Computed values

monolayer phosphorene on Al(111) by r2SCAN+rVV10 -> unrelaxed W_sep 0.691 J/m2, interlayer distance 2.70 Å, contact work function 4.09 eV
Ca3Ni2P3 [Cmcm] by DFT (r2SCAN) -> mean atoms-in-molecules (AIM) basin volume for Ca 13.5 Å³, mean atoms-in-molecules (AIM) basin volume for Ni 15.0 Å³, mean atoms-in-molecules (AIM) basin volume for P 25.0 Å³
MgScNO [Pmma] by DFT (r2SCAN) -> lowest zone-center optical phonon frequency (negative if imaginary) 130.2 cm^-1, orientationally averaged electronic relative permittivity εr,∞ 4.595, long-wavelength index of refraction (isotropic average) 2.143
Li2MgGeS4 [Pmn21] by DFT (r2SCAN) -> electron effective mass me* along the a direction 0.47 m₀, me* along c 1.1 m₀, effective mass of electrons along the crystallographic b axis 2.0 m₀